Calculated properties

Calculations on a Si(P) center in Al2InP3 (Cmc21) with r2SCAN, against HSE06's band edges yield a dopant acceptor ionization energy EA − EV of 0.64 eV and an ionisation energy of the defect's deepest level with respect to the closer band edge of 0.64 eV.